Q: What does Boltzmann equation in r²SCAN give for kyawthuite (BiSbO4)?
A: The fractional contribution of intermode tunnelling to κph at T = 300 K from the phonon Boltzmann equation in r2SCAN is 3.48 %, the max-to-min anisotropy ratio of the phonon thermal conductivity at 300 K from r²SCAN BTE calculations is 1.76, the r2SCAN phonon thermal conductivity κph in the direction of poorest heat conduction at 300 K is 6.05 W/m-K, the average phonon broadening relative to mode frequency at 300 K from the BTE with the r2SCAN functional is 1.43 % and the average lattice thermal conductivity at 300 K from the Boltzmann transport equation with r2SCAN is 7.80 W/m-K.

Q: What does Boltzmann equation in r²SCAN+rVV10 give for LiGaSe2 in Pna21?
A: The fractional contribution of intermode tunnelling to κph at T = 300 K from the phonon Boltzmann equation in r2SCAN is 1.30 %, the max-to-min anisotropy ratio of the phonon thermal conductivity at 300 K from r²SCAN BTE calculations is 1.19, the minimum principal component of κph(300 K) from the BTE at the r²SCAN level is 6.88 W/m-K, the average phonon broadening relative to mode frequency at 300 K from the BTE with the r2SCAN functional is 0.99 % and the average lattice thermal conductivity at 300 K from the Boltzmann transport equation with r2SCAN is 7.45 W/m-K.

Q: What does Boltzmann equation in r²SCAN give for La2ThS5 in Pnma, no. 62?
A: The fractional contribution of intermode tunnelling to κph at T = 300 K from the phonon Boltzmann equation in r2SCAN is 10.45 %, the max-to-min anisotropy ratio of the phonon thermal conductivity at 300 K from r²SCAN BTE calculations is 1.31, the minimum principal component of κph(300 K) from the BTE at the r²SCAN level is 2.10 W/m-K, the average phonon broadening relative to mode frequency at 300 K from the BTE with the r2SCAN functional is 2.15 % and the r2SCAN direction-averaged lattice thermal conductivity κL at 300 K is 2.41 W/m-K.

Q: What does Boltzmann equation in r²SCAN give for ordered ZnSe0.75S0.25 in P-43m, no. 215?
A: The fractional contribution of intermode tunnelling to κph at T = 300 K from the phonon Boltzmann equation in r2SCAN is 2.00 %, the max-to-min anisotropy ratio of the phonon thermal conductivity at 300 K from r²SCAN BTE calculations is 1.00, the r2SCAN phonon thermal conductivity κph in the direction of poorest heat conduction at 300 K is 16.9 W/m-K, the average phonon broadening relative to mode frequency at 300 K from the BTE with the r2SCAN functional is 1.30 % and the average lattice thermal conductivity at 300 K from the Boltzmann transport equation with r2SCAN is 16.89 W/m-K.

Q: What does Boltzmann equation in r²SCAN give for wakefieldite (YVO4)?
A: The fractional contribution of intermode tunnelling to κph at T = 300 K from the phonon Boltzmann equation in r2SCAN is 5.00 %, the max-to-min anisotropy ratio of the phonon thermal conductivity at 300 K from r²SCAN BTE calculations is 1.42, the minimum principal component of κph(300 K) from the BTE at the r²SCAN level is 8.07 W/m-K, the average phonon broadening relative to mode frequency at 300 K from the BTE with the r2SCAN functional is 1.90 % and the r2SCAN direction-averaged lattice thermal conductivity κL at 300 K is 9.2 W/m-K.
Measurements on YVO4 (I41/amd) find a thermal conductivity of 9.6 W/(m K) (zircon, single crystal, along a, 300 K, undoped).

Task: estimate the Boltzmann equation in r²SCAN+rVV10 result for Hg2NpO4 in P-1, no. 2.
Answer: fractional contribution of intermode tunnelling to κph at T = 300 K from the phonon Boltzmann equation in r2SCAN 6.66 % and average phonon broadening relative to mode frequency at 300 K from the BTE with the r2SCAN functional 3.47 %

Task: estimate the Boltzmann equation in r²SCAN result for chalcopyrite MgSiAs2 in I-42d, no. 122.
Answer: fractional contribution of intermode tunnelling to κph at T = 300 K from the phonon Boltzmann equation in r2SCAN 0.59 %, max-to-min anisotropy ratio of the phonon thermal conductivity at 300 K from r²SCAN BTE calculations 1.01, minimum principal component of κph(300 K) from the BTE at the r²SCAN level 21.06 W/m-K, average phonon broadening relative to mode frequency at 300 K from the BTE with the r2SCAN functional 0.53 % and r2SCAN direction-averaged lattice thermal conductivity κL at 300 K 21.16 W/m-K

Q: What does Boltzmann equation in r²SCAN give for Th3WN6 in Cmc21?
A: The fractional contribution of intermode tunnelling to κph at T = 300 K from the phonon Boltzmann equation in r2SCAN is 4.76 %, the max-to-min anisotropy ratio of the phonon thermal conductivity at 300 K from r²SCAN BTE calculations is 1.71, the minimum principal component of κph(300 K) from the BTE at the r²SCAN level is 3.85 W/m-K, the average phonon broadening relative to mode frequency at 300 K from the BTE with the r2SCAN functional is 1.53 %, the average lattice thermal conductivity at 300 K from the Boltzmann transport equation with r2SCAN is 5.20 W/m-K and the isotropically averaged lattice contribution to the thermal conductivity for a crystallite size of 20 nm at 300 K (DFT, r2SCAN) is 1.79 W/m-K.